First-principles data

With r2SCAN, we obtain for AgLiIn₂Se₄ (I4̄) a heat of formation of -0.79 eV per atom.
Calculations on Rh₂PdPt₃ (P4/mmm) with r2SCAN yield a heat of formation of -0.03 eV per atom.
With r2SCAN+rVV10, we obtain for RaPo (Fm-3m) a heat of formation of -1.75 eV per atom.
Calculations on Ba₂CaSn₂ (C2/m) with r2SCAN yield a heat of formation of -0.76 eV per atom.
With RPA@PBEsol, we obtain for VRuPdAu (Pmmm) (remark: doubtful: it includes the strain energy of another functional's geometry) a heat of formation of -0.08 eV per atom.
Calculations on Ca3Nd2PuN6 (C2/m) with r2SCAN yield a heat of formation of -1.35 eV per atom.
Calculations on CaAu₃In₂ (Pnma) (no spin) with r2SCAN yield a heat of formation of -0.47 eV per atom.
Calculations on In₃GaAl₂Sb₆ (Cm) (Cm order with 67% unlike pairs) with PET-MAD-S 1.6 (machine-learned potential) yield a heat of formation of -0.23 eV per atom.
With r2SCAN, we obtain for Sr2PdPt3Ga4 (P-4m2) a heat of formation of -0.91 eV per atom.
Calculations on ordered Sn₀.₅Si₀.₅O₂ (P312) (P312 order with 88% unlike pairs) with r2SCAN yield a heat of formation of -2.22 eV per atom.
In experiments on ZnSiO3 (phase not stated), the formation enthalpy is -1262 kJ/mol. With r2SCAN+rVV10, we obtain for zinc metasilicate (Pmma) a heat of formation of -2.44 eV per atom.
Calculations on TaWSi (Pnma) with r2SCAN yield a heat of formation of -0.39 eV per atom.
With r2SCAN, we obtain for Nb₄GePN₂ (P6̄m2) a heat of formation of -0.88 eV per atom.
As measured, Dy2O3 (body-centred cubic, Ia-3) has a formation enthalpy of -446.8 kcal/mol (298.15 K). With r2SCAN, we obtain for dysprosium(III) oxide (Pbcn) a heat of formation of -3.85 eV per atom.
With HSE06, we obtain for ordered Ga₀.₆Al₀.₄Sb (C2) a heat of formation of -0.26 eV per atom.
Calculations on Mg₄Al (Immm) with r2SCAN yield a heat of formation of 0.03 eV per atom.
Calculations on potassium copper phosphate (Pbca) with r2SCAN+U yield a heat of formation of -2.10 eV per atom.
Calculations on Sr₆Co₄O₁₃ (C2/m) with r2SCAN+U yield a heat of formation of -2.20 eV per atom.
Calculations on FeBi (C2/m) with r2SCAN+rVV10 yield a heat of formation of 0.08 eV per atom.
With PET-MAD-S 1.6 (machine-learned potential), we obtain for ScRuPtSn (I4̄m2) a heat of formation of -0.76 eV per atom.
With HSE06, we obtain for BeSiP₂ (Amm2) a heat of formation of -0.36 eV per atom.
With r2SCAN+rVV10, we obtain for Fr₂AgAlI₆ (Fm3̄m) a heat of formation of -1.04 eV per atom.
Calculations on double perovskite Sr₂YSbO₆ with r2SCAN yield a heat of formation of -2.94 eV per atom.
With r2SCAN, we obtain for PdPtAg (P3m1) a heat of formation of -0.04 eV per atom.
Calculations on AgMg(SeO₃)₂ (C2/m) with r2SCAN yield a heat of formation of -1.12 eV per atom.
With r2SCAN+rVV10, we obtain for MgZr₂O₅ (P2₁/c) a heat of formation of -3.54 eV per atom.
Calculations on Li₈SF₆ (R3̄) with r2SCAN yield a heat of formation of -2.74 eV per atom.
With r2SCAN, we obtain for Ba₂Ca₂P₂O (I4/mmm) a heat of formation of -1.91 eV per atom.
Calculations on ZnNiGe₂O₆ (R3) with HSE06 yield a heat of formation of -1.64 eV per atom.
Calculations on SrBi₂O₆ (P3̄1m) with MS2 yield a heat of formation of -1.42 eV per atom.
Calculations on ordered In₀.₅Al₀.₂₅Ga₀.₂₅Se (P1) with PBEsol yield a heat of formation of -0.54 eV per atom.
With r2SCAN, we obtain for Zr₃PdO (Cmcm) a heat of formation of -1.48 eV per atom.